We ran r2SCAN+rVV10 on rhombohedral graphite (carbon) and found that its opaque-surface solar absorptance α_sol is 73 %, its luminous transmittance of a 10 nm thick film is 57 %, its width of the photon-energy range with hyperbolic dispersion is 0.00 eV and its mean interband ε″ (800–2500 nm) is 11.

We ran r2SCAN+rVV10 on Cs3BaCd2Cl9 (P-3m1) and found that its average volume per atom is 32.3 Å³ per atom.

We ran r2SCAN+U on Ca2VO3 (P-3m1) and found that its energy above hull (E_hull) is 27 meV per atom and its crystal density is 4.03 g/cm³.

We ran r2SCAN+rVV10 on Sn2ClF3 (P2_1/m) and found that its electron effective mass mn* (density of states) is 1.0 m_0, its CB effective density of states at 300 K is 2.5e+19 per cm³, its energy difference between the first and second conduction bands is 0.24 eV, its mh* is 1.1 m_0, its density of states effective mass of holes is 2.4 m_0 and its Nv at 300 K is 9.2e+19 per cm³.

When KMgVBr6 (C2/c) is calculated with HSE06 hybrid DFT, the calculated VBM–CBM gap is 2.64 eV.

We ran r2SCAN+rVV10 on Hf2SbSe6 (C2/m) and found that its principal EFG component Vzz at the Hf site is -3.92 ×10²¹ V/m², its asymmetry parameter η of the Hf EFG tensor is 0.26, its absolute value of eQV_zz/h at the hafnium nucleus is 319 MHz, its max. NQR freq. (Hf) is 67.9 MHz, its principal EFG component Vzz at the Sb site is 5.55 ×10²¹ V/m² and its asymmetry parameter η of the Sb EFG tensor is 0.15.

When CoIr5Ga6 (Cmmm) is calculated with r2SCAN meta-GGA, the μ0M is 0.067 T and the electron spin polarisation at εF is 29 %.

We ran r2SCAN meta-GGA on MgZrPd2Sb2 (I-42d) and found that its ⟨q_Bader⟩(Mg) is 1.63 e, its ⟨q_Bader⟩(Zr) is 1.69 e, its ⟨q_Bader⟩(Pd) is -1.20 e and its ⟨q_Bader⟩(Sb) is -0.46 e.

When TlRhNpSe3 (Cmcm) is calculated with r2SCAN+rVV10, the average QTAIM atomic volume of Tl is 28.7 Å^3, the average QTAIM atomic volume of Rh is 18.9 Å^3, the average QTAIM atomic volume of Np is 19.7 Å^3 and the average QTAIM atomic volume of Se is 27.5 Å^3.

We ran r2SCAN meta-GGA on K2Li2PbO4 (C2/m) and found that its energy above hull (E_hull) is 0.0 meV per atom, its cohesive energy is 3.72 eV per atom, its crystal density is 4.98 g/cm³ and its formation energy with SOC is -1.577 eV per atom.

We ran HSE06+BSE on P4SeO7 (P-1) and found that its binding energy of the lowest Q = 0 exciton is 1.159 eV, its photon energy of the first optically allowed exciton resonance is 3.513 eV and its real part of the complex refractive index at 589 nm with excitonic effects is 2.010.

We ran r2SCAN shifted to the HSE06 gap on Zn3GaRhO6 (R3m) and found that its calculated E_onset − Eg is 1.15 eV, its threshold energy for direct absorption of 10 per micrometer is 3.67 eV, its linear absorption coefficient (direct transitions, 589 nm) is 0.00 per μm and its theoretical maximum power conversion efficiency of a 0.5 μm thick solar cell from direct absorption is 6.6 %.

When Ba2VSe4 (P2_1/m) (at 300 K) is calculated with r2SCAN+rVV10, the phonon thermal conductivity in the a direction inside one 100 nm grain is 0.75 W m⁻¹ K⁻¹, the b-axis lattice thermal conductivity of a single 100 nm grain is 0.95 W m⁻¹ K⁻¹ and the single-grain lattice thermal conductivity κl (c axis, 100 nm grain) is 0.89 W m⁻¹ K⁻¹.

When LaY9Si8 (P2_1) is calculated with r2SCAN meta-GGA, the ⟨q_Bader⟩(La) is 1.29 e, the ⟨q_Bader⟩(Y) is 1.53 e and the ⟨q_Bader⟩(Si) is -1.88 e.

When MgSc2Ag (Fm-3m) is calculated with HSE06 hybrid DFT, the enthalpy of formation is -0.14 eV per atom.

When ScGaAl2O6 (C2/c) (at 600 K) is calculated with r2SCAN meta-GGA, the a-axis lattice thermal conductivity is 3.8 W m⁻¹ K⁻¹, the κL along b is 4.0 W m⁻¹ K⁻¹ and the c-axis lattice thermal conductivity is 6.1 W m⁻¹ K⁻¹.